r2SCAN+U run on rhombohedral AlCoLa₂O₆ (R3̄) finished: unit cell volume (hexagonal axes, 30 atoms) = 327.9 Å³
LAK run on cubic CuNb (Pm3̄m) finished: unit cell volume = 31.89 Å³, number of atoms in the cell = 2
PBEsol run on tetragonal F₆Fr₃La (I4/m) finished: unit cell volume = 519.7 Å³, number of atoms in the cell = 20
PET-OMat-S (machine-learned potential) run on rhombohedral Bi₂FeO₆Ru (R3) finished: unit cell volume (hexagonal axes, Z = 3) = 397.1 Å³
r2SCAN+rVV10 run on monoclinic CLa₄S₃ (P2/c) finished: unit cell volume = 390.2 Å³, number of atoms in the cell = 16, volume per atom = 24.39 Å³
PET-MAD-S 1.6 (machine-learned potential) run on 4H-ZnS (P63mc) finished: unit cell volume (8 atoms) = 156.7 Å³
SevenNet-l3i5 (machine-learned potential) run on tetragonal CdNRhSr₂ (P4/mmm) finished: unit cell volume = 118.5 Å³, number of formula units Z = 1
r2SCAN run on orthorhombic lanthanum monosilicide (Cmcm) finished: unit cell volume (Z = 8) = 412.8 Å³, volume per atom = 25.80 Å³
r2SCAN run on orthorhombic IrLaSi₂ (Cmcm) finished: unit cell volume (16 atoms) = 311.4 Å³
PET-OMAD-S+D3(BJ) (machine-learned potential) run on monoclinic Cu₄GeMg₂SSe₇Si (Pm) finished: unit cell volume = 330.8 Å³, number of atoms in the cell = 16
r2SCAN run on LiVMoO6 (Cm) finished: unit cell volume = 209.3 Å³, number of atoms in the cell = 18
rVV10 run on rhombohedral In₂PbS₂Te₂ (R3m) finished: unit cell volume (hexagonal axes, 21 atoms) = 600.6 Å³
r2SCAN+rVV10 run on SbTe2Se6 (P-31m) finished: unit cell volume = 243.5 Å³, number of formula units Z = 1, volume per atom = 27.06 Å³
r2SCAN run on Zr3TiB8 (P6/mmm) finished: unit cell volume = 236.2 Å³, number of formula units Z = 2
r2SCAN run on trigonal B₂BeN₃NdO (P31c) finished: unit cell volume = 151.5 Å³, number of formula units Z = 2
r2SCAN run on tetragonal Ho₂Ni₂Sn (P4/mbm) finished: unit cell volume = 192.1 Å³, number of formula units Z = 2, volume per atom = 19.21 Å³